Computed values

RbMnBi [P4/nmm] | PBEsol (remark: not the ground state) | magnetic moment: 4.48 μB/formula unit
LiTlS [P4/nmm] | r2SCAN | total magnetic moment: 0.00 μB/formula unit
BaAcScHfO6 [P1] | r2SCAN | total spin moment: 0.00 μB/formula unit
Eu4SSe2Te [Cmmm] | LDA+U (remark: another spin order may be lower) | magnetic moment: 28.0 μB per formula unit
Sb2B4O8(C2O4) [P1] | r2SCAN+rVV10 | net moment: 0.00 μB/formula unit
Nb2SnSb3 [Cm] | r2SCAN+rVV10 | magnetic moment: 0.00 μB/formula unit
MnNi2Ga3 [P4/mmm] | r2SCAN | net moment m per formula unit: 3.23 Bohr magnetons
YRhCoP2 [I-4m2] | PBEsol (remark: not the ground state) | total spin moment per formula unit: 0.60 μB
EuMnCoP2 [I-4m2] | PBEsol (remark: another spin order may be lower) | net moment: 6.78 μB/formula unit
CrF2 (chromium difluoride) [P2_1/c] | r2SCAN+U+rVV10 | net moment: 4.00 μB/formula unit
delta′-niobium mononitride | r2SCAN | magnetic moment: 0.00 μB/formula unit
VCr3Ru4 [Im-3m] | PBEsol+SOC (remark: another spin order may be lower) | total spin moment: 6.20 μB/formula unit
Sb17S27 [P1] | r2SCAN+rVV10 (remark: the magnetic order is undecided) | total magnetic moment per formula unit: 0.90 μB
TlAu2SeBr [P21/m] | r2SCAN+rVV10 | total spin moment per formula unit: 0.00 μB
YRhGeH2 [P6_3/mmc] | r2SCAN | magnetic moment per formula unit: 0.00 μB
YVO3 [C2/c] | r2SCAN+U | magnetic moment: 0.00 μB per formula unit
Bi2TiO5 [Cmc2_1] | r2SCAN+rVV10 | magnetic moment per formula unit: 0.00 μB
Sr3Ge2N2 [P2_1/m] | PBEsol | net magnetic moment: 0.00 μB per formula unit
CuIn2GeO6 [Pna2_1] | r2SCAN | net moment per formula unit: 0.00 μB
Rh2In3 [I4/mmm] | r2SCAN+rVV10 | magnetic moment: 0.00 μB per formula unit
L10 NiFe | r2SCAN | magnetic moment: 3.54 μB per formula unit
V3S4 [C2/m] | PBEsol (remark: other calculations of this phase find no net moment) | net moment: 1.84 μB/formula unit
Ba4MgSb3O12 [Im-3m] | r2SCAN | magnetic moment: 0.00 μB per formula unit
Na2ZnSiS4 [I-4] | r2SCAN | magnetic moment per formula unit: 0.00 μB
MgAg2 [I4/mmm] | r2SCAN | net magnetic moment: 0.00 μB per formula unit
NiOsSb4 [P2/m] | r2SCAN+rVV10 (remark: the magnetic order is undecided) | net magnetic moment: 0.00 μB/formula unit
SrAcFe3O7 [P2_1] | r2SCAN | net moment m per formula unit: 0.00 Bohr magnetons
lawrencite (FeCl2) [R-3m] | LAK (remark: in its own antiferromagnetic order) | net moment per formula unit: 0.00 μB
W9O25Cl4 [Pc] | r2SCAN | net magnetic moment: 0.00 μB/formula unit
InSb2Te [R-3m] | r2SCAN | total spin moment: 0.00 μB per formula unit
CdAl2O4 (cadmium aluminum oxide) [R-3] | r2SCAN0 | total magnetic moment: 0.00 μB/formula unit
Ru2CoNiPt4 [R-3m] | PBEsol (remark: another spin order may be lower) | magnetic moment: 3.81 μB per formula unit